According to r²SCAN, trigonal CsLaNi3Hf2Te6 (P31m) has a net moment per formula unit of 0.00 μB. At the r²SCAN level, orthorhombic Ti3Cd2B4 (Immm) shows a net moment of 0.00 μB/formula unit. According to r²SCAN, rhombohedral YNi9In2 (R-3m) has a net magnetic moment per formula unit of 3.03 μB. According to PBEsol+SOC, tetragonal SrCo2As2 (I4/mmm) (remark: other calculations of this phase find no net moment) has a total spin moment per formula unit of 1.12 μB.